When Ce2InGe2 in P4/mbm is calculated with r²SCAN, the unit-cell volume (10 atoms) is 251.0 Å³ and the volume per atom is 25.10 Å³.

We ran r²SCAN on HfMoNb in P3m1, No. 156 and found that its unit-cell volume is 54.71 Å³ and its number of formula units Z is 1.

We ran r²SCAN on Li2GeTeO6 in P-31c, No. 163 and found that its unit-cell volume (Z = 2) is 208.8 Å³ and its volume per atom is 10.44 Å³.

We ran r²SCAN on CdZn3O4 in P3m1, No. 156 and found that its unit-cell volume is 102.5 Å³ and its number of formula units Z is 1.

When FeCo in Imma, No. 74 is calculated with MACE-MPA-0 (machine-learned potential), the unit-cell volume is 93.00 Å³, the number of formula units Z is 4 and the volume per atom is 11.63 Å³.

When rock-salt LaAs is calculated with MS-PBEl, the unit-cell volume is 237.4 Å³ and the number of atoms in the cell is 8.

We ran r²SCAN on Co3RhSn4 in P-62m and found that its unit-cell volume (Z = 3) is 427.4 Å³.

We ran GGA-PBE on pyrochlore Y2Ge2O7 in Fd-3m and found that its unit-cell volume is 1006 Å³, its number of formula units Z is 8 and its volume per atom is 11.43 Å³.

When Co5PdNi2 in R3m is calculated with r²SCAN, the unit-cell volume (hexagonal axes) is 272.8 Å³, the number of formula units Z is 3 and the volume per atom is 11.36 Å³.

When YCl2F in Immm is calculated with r2SCAN+rVV10, the unit-cell volume (8 atoms) is 194.9 Å³.

We ran optB86b-vdW on NbWMo2 in Fm-3m, No. 225 and found that its unit-cell volume is 258.1 Å³, its number of formula units Z is 4 and its volume per atom is 16.13 Å³.

When RbSrRhF6 in P312, No. 149 is calculated with r²SCAN, the unit-cell volume is 155.4 Å³ and the number of atoms in the cell is 9.

We ran r²SCAN on AuTa14C7S14 in R-3 and found that its unit-cell volume (hexagonal axes, Z = 3) is 1975 Å³ and its volume per atom is 18.29 Å³.

When wurtzite CdSe in P63mc is calculated with SevenNet-0 (machine-learned potential), the unit-cell volume (Z = 2) is 119.9 Å³.

We ran r²SCAN on Ni2Sc2Se3 in Imm2 and found that its unit-cell volume (Z = 2) is 276.9 Å³.

We ran DFT-LDA on LiGeNO in R3m, No. 160 and found that its unit-cell volume (hexagonal axes) is 126.5 Å³ and its number of atoms in the cell is 12.